Crystal; Symmetry; Method; Result
tetragonal AsCdGdO; P4/nmm; PET-OMat-S (machine-learned potential); "cell volume V 158.6 Å³; number of formula units Z 2"
stannite Ag2CdGeSe4; -; r²SCAN; "cell volume 423.2 Å³; number of formula units Z 2"